Simulation summary

1. orthorhombic Rb2AgCaCl5 [No. 36]: r2SCAN+rVV10 hole mass (along a) 1.9 m_e, hole mass (along c) 3.3 m_e
2. monoclinic C14H12FNO2 [No. 7]: r2SCAN+rVV10 energy above hull 253 meV/atom, cohesive energy 5.11 eV/atom, density 1.46 g/cm³
3. CaFeGe2O6 [C2/c], (110) surface: r2SCAN+U adsorption energy of H on an anion 0.68 eV
4. orthorhombic SrAu5Sn2 [No. 71]: r²SCAN mean Bader basin volume (Sr) 19.9 Å³, mean Bader basin volume (Au) 24.0 Å³, mean Bader basin volume (Sn) 21.0 Å³
5. rhombohedral Pd3Se2 [No. 155]: r²SCAN formation energy -0.31 eV per atom
6. orthorhombic calcium orthostannate [No. 74], oxygen vacancy (V_O), 8h position, fractional coordinates 0, 0.04, 0.25: HSE (remark: further charges may be stable) transition level above valence band (+2/+1) 2.47 eV, transition level below conduction band (+2/+1) 1.26 eV, transition level above valence band (+1/0) 2.66 eV, transition level below conduction band (+1/0) 1.07 eV
7. (110)-oriented tetragonal HoSc4Mg5 surface [No. 123]: r²SCAN work function 3.75 eV
8. interface of AgNbO3 with KNbO3, pseudomorphic on SrTiO3(001): a dielectric-dependent hybrid+SOC hole barrier from the first layer into the second 0.895 eV, calculated first layer's gap 2.178 eV, calculated second layer's gap 2.983 eV
9. monoclinic CsK3Cu2As2 [No. 6]: HSE calculated least direct gap 1.57 eV, calculated band gap with spin-orbit coupling 1.57 eV
10. monoclinic Ba2IrF8 [No. 12]: HSE electronic permittivity 2.27, refractive index 1.51, birefringence 0.060, reflectance below the gap 0.041, electronic polarisability 14.2 Å³ per formula unit
11. tetragonal HfTiNi2Ge4 [No. 99], pressure: 10 GPa: GGA-PBEsol calculated band gap 0.00 eV
12. monoclinic rhodium(III) bromide [No. 12]: vdW-DF2 calculated band gap 0.96 eV
13. cubic Ga4As3P [No. 215]: r²SCAN mean linear thermal expansion at 300 K 6.3 ppm/K, mean linear thermal expansion from 300 to 1000 K 6.9 ppm/K, fully quasi harmonic thermal expansion at 300 K 6.4 ppm/K, mean Gruneisen parameter at 300 K 0.82, thermal pressure at 300 K 1.4 MPa/K, zero point swelling 0.40 % of volume
14. monoclinic Ag2Fe2SeTe3 [No. 5]: GGA-PBEsol (remark: not the ground state) lowest optical phonon at the zone centre (negative if imaginary) 24.42 cm⁻¹
15. tetragonal Ba4Hf3S10 [No. 139], mobile holes (h⁺): HSE06+SOC highest power factor over relaxation time (300 K) 15 ×10¹⁰ W/(m K² s), highest power factor over relaxation time (600 K) 29 ×10¹⁰ W/(m K² s), highest power factor over relaxation time (900 K) 43 ×10¹⁰ W/(m K² s)
16. monoclinic V3SBr6Cl [No. 8]: r2SCAN+U+rVV10 field gradient Vzz (S) -1.18 ×10²¹ V/m², field gradient's asymmetry (S) 0.98, quadrupole coupling size (S) 1.97 MHz, highest NQR line (S) 1.13 MHz, field gradient Vzz (Cl) -2.98 ×10²¹ V/m², field gradient's asymmetry (Cl) 0.24